Computed values

crystal	symmetry	case	functional	core-electron binding energy (CEBE) measured from the Fermi level [eV]	ΔBE [eV]	initial-state component of the XPS chemical shift [eV]	core-level shift due to final-state effects [eV]
Zr₃AlC₂ MAX phase	-	Zr 3d, reference: zirconium, in space group 194	DFT (r2SCAN)	178.73	-0.07	-0.51	0.44
Ti₂S	Pnnm, orthorhombic	S 2p, reference: 2H-TaS2, in space group 194	DFT (r2SCAN)	163.34	2.53	2.29	0.24
Ti2GeSi	P21/m	Si 2p core level, reference: silicon, in space group 227	DFT (r2SCAN)	98.69	-0.10	0.11	-0.21
A15 Mo3Al	Pm-3n	Mo 3d core level, reference: molybdenum, in space group 229	DFT (r2SCAN)	227.49	-0.41	-0.34	-0.07